| Compound | Symmetry | Theory | Result |
|---|---|---|---|
| TaSb₂ | C2/m, #12 | r2SCAN meta-GGA | L* value 75; redness (a*) 1; b* -1; C* (CIELAB color) 2 |
| LiCuP₄O₁₂ | Cc, #9 | r2SCAN meta-GGA | average volume per atom 12.5 Å3/atom |
| RhCo2Ir2Al5 | P4/mmm | HSE06 hybrid DFT | magnetic moment per atom 0.17 μB/atom |
| VMn2 | Fd-3m | r2SCAN meta-GGA | incompressibility 263 GPa |